{"formula": "IrPtZn2", "sg": "P4/mmm", "xc": "r2SCAN meta-GGA", "average Bader volume per Ir atom [Å^3]": 17.7, "average Bader volume per Pt atom [Å^3]": 18.1, "average Bader volume per Zn atom [Å^3]": 9.7}
{"formula": "La4FeCl5", "sg": "C2/m", "xc": "r2SCAN+rVV10", "average Bader volume per La atom [Å^3]": 24.2, "average Bader volume per Fe atom [Å^3]": 28.8, "average Bader volume per Cl atom [Å^3]": 26.5}
{"formula": "GaInAg₂O₄", "sg": "#164", "xc": "r2SCAN meta-GGA", "average Bader volume per Ag atom [Å^3]": 19.4, "average Bader volume per In atom [Å^3]": 10.9, "average Bader volume per Ga atom [Å^3]": 7.8, "average Bader volume per O atom [Å^3]": 12.3}
{"formula": "C₁₀H₈Cl₄N₂Zn", "sg": "#2", "xc": "r2SCAN+rVV10", "average Bader volume per N atom [Å^3]": 13.4, "average Bader volume per H atom [Å^3]": 5.9, "average Bader volume per Zn atom [Å^3]": 12.0, "average Bader volume per C atom [Å^3]": 10.4, "average Bader volume per Cl atom [Å^3]": 31.3}
{"formula": "AuCdFrS₂", "sg": "#67", "xc": "r2SCAN+rVV10", "average Bader volume per Fr atom [Å^3]": 40.2, "average Bader volume per Cd atom [Å^3]": 18.4, "average Bader volume per Au atom [Å^3]": 26.3, "average Bader volume per S atom [Å^3]": 28.3}
{"formula": "EuV2PoO8", "sg": "I-4m2", "xc": "r2SCAN meta-GGA", "average Bader volume per Eu atom [Å^3]": 15.4, "average Bader volume per V atom [Å^3]": 7.7, "average Bader volume per Po atom [Å^3]": 14.7, "average Bader volume per O atom [Å^3]": 15.2}
{"formula": "Rb2SrMnBr6", "sg": "Fm-3m", "xc": "r2SCAN+U+rVV10", "average Bader volume per Rb atom [Å^3]": 33.3, "average Bader volume per Sr atom [Å^3]": 18.2, "average Bader volume per Mn atom [Å^3]": 11.8, "average Bader volume per Br atom [Å^3]": 42.2}
{"formula": "Pd₂RhTi₃", "sg": "#47", "xc": "r2SCAN meta-GGA", "average Bader volume per Ti atom [Å^3]": 10.4, "average Bader volume per Rh atom [Å^3]": 19.8, "average Bader volume per Pd atom [Å^3]": 20.1}
{"formula": "FeNiCl₅", "sg": "#15", "xc": "r2SCAN+U+rVV10", "average Bader volume per Ni atom [Å^3]": 10.2, "average Bader volume per Fe atom [Å^3]": 10.9, "average Bader volume per Cl atom [Å^3]": 28.4}
{"formula": "Ti₅ZrC₆", "sg": "#12", "xc": "r2SCAN meta-GGA", "average Bader volume per Zr atom [Å^3]": 10.6, "average Bader volume per Ti atom [Å^3]": 8.0, "average Bader volume per C atom [Å^3]": 12.9}
{"formula": "Pt₈Ni₂Mn", "sg": "#12", "xc": "r2SCAN meta-GGA", "average Bader volume per Mn atom [Å^3]": 9.5, "average Bader volume per Ni atom [Å^3]": 10.0, "average Bader volume per Pt atom [Å^3]": 16.2}
{"formula": "Sn₃Cd₂O₈", "sg": "#12", "xc": "r2SCAN meta-GGA", "average Bader volume per Cd atom [Å^3]": 16.3, "average Bader volume per Sn atom [Å^3]": 10.1, "average Bader volume per O atom [Å^3]": 14.2}